DFT results

Formula  Symmetry  Case  Functional  Result
lanthanum hafnium fluoride (LaHf<sub>2</sub>F<sub>11</sub>)  Ibam  T/K = 300  DFT-r2SCAN  third- to second-order force ratio F<sub>3</sub>/F<sub>2</sub> in percent at classical thermal displacements 17; four-phonon scattering as a percentage of all scattering of heat-carrying phonons 24; off-diagonal contribution to lattice thermal conductivity in percent 46
Cd2Si2As3P  C2  at 300 K  DFT-r2SCAN  third- to second-order force ratio F<sub>3</sub>/F<sub>2</sub> in percent at classical thermal displacements 18; four-phonon scattering as a percentage of all scattering of heat-carrying phonons 13; off-diagonal contribution to lattice thermal conductivity in percent 1
K<sub>3</sub>ScSb<sub>2</sub>O<sub>6</sub>  P-3m1  T/K = 300  DFT-r2SCAN  third- to second-order force ratio F<sub>3</sub>/F<sub>2</sub> in percent at classical thermal displacements 20; four-phonon scattering as a percentage of all scattering of heat-carrying phonons 14; off-diagonal contribution to lattice thermal conductivity in percent 10
strontium bismuth aluminum selenide (Sr<sub>2</sub>BiAlSe<sub>5</sub>)  Cmc2<sub>1</sub>  T/K = 300  r2SCAN+rVV10  third- to second-order force ratio F<sub>3</sub>/F<sub>2</sub> in percent at classical thermal displacements 20; four-phonon scattering as a percentage of all scattering of heat-carrying phonons 10; off-diagonal contribution to lattice thermal conductivity in percent 13
BaCaMgAsP  Cmc2<sub>1</sub>  T/K = 300  r2SCAN+rVV10  third- to second-order force ratio F<sub>3</sub>/F<sub>2</sub> in percent at classical thermal displacements 18; four-phonon scattering as a percentage of all scattering of heat-carrying phonons 6; off-diagonal contribution to lattice thermal conductivity in percent 4
magnesium iron rhodium oxide (MgFeRhO<sub>4</sub>)  P4<sub>1</sub>22  T/K = 600  r2SCAN+U  third- to second-order force ratio F<sub>3</sub>/F<sub>2</sub> in percent at classical thermal displacements 22; four-phonon scattering as a percentage of all scattering of heat-carrying phonons 5; off-diagonal contribution to lattice thermal conductivity in percent 4
lithium dihydrogen phosphite  Pna2<sub>1</sub>  T/K = 300  DFT-r2SCAN  third- to second-order force ratio F<sub>3</sub>/F<sub>2</sub> in percent at classical thermal displacements 16
strontium magnesium nickel fluoride (SrMgNiF<sub>6</sub>)  P-31c  T/K = 300  r2SCAN+U  third- to second-order force ratio F<sub>3</sub>/F<sub>2</sub> in percent at classical thermal displacements 21; four-phonon scattering as a percentage of all scattering of heat-carrying phonons 8; off-diagonal contribution to lattice thermal conductivity in percent 9